Computed values

Calculations on Co(110) [Fm$\bar{3}$m]/Ir$_{4}$Si$_{5}$(100) [P2$_{1}$/m] with r²SCAN+rVV10 yield a work per unit area to separate the interface into two free surfaces of 3.47 J/m^2, a d$_{min}$ (film–substrate) of 2.23 Å and a CPD of -0.15 eV.